Simulation summary

Formula, Space group, Functional, Remark, Result
Na2Sn3B3N3Se4, P321, r2SCAN+rVV10, -, unit cell volume (15 atoms) 296.2 Å³
MgZn4O5, R3m, MACE-MPA-0 (machine-learned potential), -, "unit cell volume (hexagonal axes, 30 atoms) 371.5 Å³"
ordered W0.75Mo0.25, P4/mmm, r2SCAN meta-GGA, -, unit cell volume (4 atoms) 63.63 Å³
AgIn2Cl7, R-3m, DFT (PBEsol), -, "unit cell volume (hexagonal axes, 30 atoms) 701.5 Å³; volume per atom 23.38 Å³"
Ta3Ge5Si, C2, DFT (PBE), -, unit cell volume (18 atoms) 289.9 Å³
Mn2NF, Pna21, r2SCAN meta-GGA, -, unit cell volume 219.5 Å³; number of atoms in the cell 16
fluorite-type NbH2, Fm-3m, r2SCAN+rVV10, -, unit cell volume 93.36 Å³; number of formula units Z 4; volume per atom 7.780 Å³
Cu7Ru, Fm-3m, PET-OMat-S (machine-learned potential), -, unit cell volume 390.9 Å³; number of atoms in the cell 32
Mn4Fe8GeSi3, R3m, DFT (PBE), -, unit cell volume (hexagonal axes) 530.4 Å³; number of formula units Z 3
LaBiAl2O6, R3, r2SCAN meta-GGA, -, unit cell volume (hexagonal axes) 328.6 Å³; number of formula units Z 3; volume per atom 10.95 Å³
SrPbSeO6, P312, PET-OMat-S (machine-learned potential), -, unit cell volume (Z = 1) 134.1 Å³
Dy2GeCl2, R-3m, HSE06+D3, -, unit cell volume (hexagonal axes) 376.5 Å³; number of atoms in the cell 15
Ba2CoPtN, P4/mmm, DFT (PBEsol), not the ground state; doubtful, unit cell volume 108.7 Å³; number of formula units Z 1
zinc-blende CdTe, F-43m, LAK, -, unit cell volume 299.7 Å³; number of atoms in the cell 8; volume per atom 37.46 Å³
SnO2, P42/nmc, DFT (PBE), -, unit cell volume 73.16 Å³; number of formula units Z 2
Ca3Ag7Ga2, R-3m, r2SCAN meta-GGA, -, unit cell volume (hexagonal axes) 751.7 Å³; number of atoms in the cell 36; volume per atom 20.88 Å³